| crystal | symmetry | functional | unit-cell volume [Å³] | number of formula units Z | volume per atom [Å³] |
|---|---|---|---|---|---|
| Fe5MnCoNi5 | Cm | r²SCAN | 274.2 | 2 | 11.43 |